Computed values

[DFT (LDA)] In3Al3P2Sb4 (space group P3m1, #156): unit cell volume = 340.0 Å³, number of formula units Z = 1, volume per atom = 28.34 Å³
[PBE0] C15 NbCr2: unit cell volume = 324.2 Å³, number of atoms in the cell = 24
[DFT (r2SCAN)] Na2MnCoP2 (space group P4/nmm): conventional cell volume = 204.6 Å³, number of formula units Z = 2
[PET-OMat-S (machine-learned potential)] Ga2NSb (space group Pmc21, #26): volume of the conventional unit cell = 154.5 Å³, number of formula units Z = 2
[hybrid DFT (HSE06)] TaSiGe (space group P3112, #151): unit cell volume (9 atoms) = 136.4 Å³
[DFT (PBEsol)] Ti3Cu4Al2 (space group P-3m1, #164): cell volume (Z = 1) = 123.1 Å³, volume per atom = 13.67 Å³
[SCAN] zinc-blende AlP (space group F-43m): unit-cell volume = 163.7 Å³, number of atoms in the cell = 8, volume per atom = 20.47 Å³
[DFT (r2SCAN)] BaPd3Rh4O12 (space group Im-3, #204): cell volume = 439.2 Å³, number of formula units Z = 2
[r2SCAN+rVV10] KSbSe2 (space group C2/c): unit-cell volume = 514.2 Å³, number of atoms in the cell = 16
[HSEsol] Tl2MgSnTe4 (space group I-42m, #121): unit cell volume = 506.4 Å³, number of atoms in the cell = 16
[TPSS] TiHfGaAl (space group Pmmm, #47): unit-cell volume (4 atoms) = 67.53 Å³
[DFT (PBEsol)] BaSbO2Cl (space group Cmcm, #63): volume of the unit cell = 405.9 Å³, number of formula units Z = 4
[DFT (r2SCAN)] LuU4N5 (space group I4/mmm, #139): unit cell volume = 287.4 Å³, number of formula units Z = 2
[r2SCAN+D4] RhMoTe4 (space group Pmn21, #31): volume of the conventional unit cell (Z = 4) = 622.8 Å³
[MACE-MPA-0 (machine-learned potential)] CaPbHf2O6 (space group P4/mmm, #123): cell volume V = 140.9 Å³, number of formula units Z = 1
[DFT (PBEsol)] Na3LiC2O6 (space group Cm, #8): cell volume = 275.2 Å³, number of formula units Z = 2